Computed values

According to r²SCAN + spin-orbit coupling, electrons in NaI (space group Fm-3m) has a Seebeck coefficient at 600 K and a carrier concentration of 1e+18 cm⁻³ of -420 uV/K, a Seebeck coefficient at 600 K and a carrier concentration of 1e+19 cm⁻³ of -229 uV/K and a Seebeck coefficient at 600 K and a carrier concentration of 1e+20 cm⁻³ of -79 uV/K.